HSE predicts that TiRu2Ge [Fm-3m] (+5.4% shear strain between [110] and [001]) (remark: doubtful) has a calculated electronic band gap of 0.3 eV.
r²SCAN gives Y2RhCu [Amm2] a σ_abs/V for a small spherical nanoparticle in water at λ = 400–700 nm of 18 μm²/μm³ and a σ_abs/V for a small spherical nanoparticle in water at λ = 700–1350 nm of 5.7 μm²/μm³.
r²SCAN gives the Hf-Ti-Pd compound HfTi3Pd2 [P4mm] an average Bader volume of Hf of 18.6 Å^3, an average Bader volume of Ti of 12.6 Å^3 and an average Bader volume of Pd of 21.7 Å^3.
r²SCAN predicts that the Nb-Ru-Sn compound NbRuSn [P-62m] has a bare conduction-electron plasma energy Ep of 2.67 eV, a minimum principal-axis bare plasma energy ħω_p,min of 1.94 eV, a lowest plasmon frequency of 19.14 eV, an αs (opaque sample) of 44 %, a daylight transmittance of a 10 nm film of 12 % and a width of the hyperbolic region of 0.12 eV.
HSE predicts that the Li-Ti-Pt-Al compound LiTiPtAl [F-43m] has a calculated electronic band gap of 1.7 eV.
r²SCAN+rVV10 with HSE06 band edges predicts that cubic Ge(111) grown on tetragonal HfO2(101), coincidence cell 2 has a valence band lineup (Ge measured from HfO2) of 5.17 eV and a conduction band lineup (Ge measured from HfO2) of -0.468 eV. In the lab, the interface of Ge with HfO2 shows a valence band offset of 3 eV (Ge's edge is the higher, MOCVD film, internal photoemission) and a conduction band offset of 2.2 eV (HfO2's edge is the higher, film, oxide grown by MBE, internal photoemission).
r²SCAN gives Hf5Pd9P7 [Amm2] a bare conduction-electron plasma energy Ep of 1.52 eV, a minimum principal-axis bare plasma energy ħω_p,min of 1.03 eV, a lowest plasmon frequency of 19.53 eV, an αs (opaque sample) of 50 %, a daylight transmittance of a 10 nm film of 27 % and a width of the hyperbolic region of 0.00 eV.
the study of a defect (r²SCAN, along one configuration coordinate) predicts that Ru on Nb's site in LiNb3O8 [P21/c] has a full width at half height of the defect luminescence band at 300 K of 0.58 eV and a Huang-Rhys factor of the defect of 6.8.
PET-MAD-S 1.6 (machine-learned potential) predicts that ZrSiC2 [Pmn2_1] has a ΔHf of -0.3 eV atom⁻¹.
r²SCAN gives lead sesquioxide [P2_1/c] an incompressibility of 78 GPa.
r²SCAN predicts that cesium tantalum nickel sulfide (CsTaNiS3) [P2_1/m] has a L* of 60, a CIELAB red-green coordinate a* of -4, a CIELAB yellow-blue coordinate b* of 3 and a C* of 5.
r²SCAN gives barium yttrium bismuth oxide (Ba3YBi2O9) [P-3m1] a Bi 6p electron count per atom (filled states) of 1.2, an occupied Bi 6p band centre relative to EF of -5.32 eV, an O 2p electron count per atom (filled states) of 5.1 and an occupied O 2p band centre relative to EF of -3.25 eV.